Q: What does PBEsol give for trigonal AlB$_{3}$P$_{2}$As$_{2}$ (P3m1) (-1% biaxial strain parallel to (0001))?
A: The V/N is 14.2 Å3/atom.

Task: estimate the HSE06 result for tetragonal Rb$_{2}$NaAsBr$_{2}$Cl$_{4}$ (I4/mmm) (remark: without LO-TO splitting).
Answer: highest-frequency Γ mode without LO–TO splitting 269 cm-1